DFT (r2SCAN) run on Pt2PdLa (space group No. 123) finished: σ_abs/V for a small spherical nanoparticle in water at λ = 400–700 nm = 10 μm²/μm³, σ_abs/V for a small spherical nanoparticle in water at λ = 700–1350 nm = 5.6 μm²/μm³
DFT (r2SCAN) run on AuNi4S8 (space group No. 216), neutral Au antisite on the Ni site, 26-atom host supercell finished: density of states N(E) averaged over approximately EF ± 0.4 eV = 0.534 states/eV per atom
DFT (r2SCAN) run on ScPdAgZn (space group F-43m) finished: formation enthalpy = -0.49 eV/atom
r²SCAN+U run on BaV2F8 (space group C2/m) finished: hull distance = 64 meV per atom, density = 4.38 g/cm3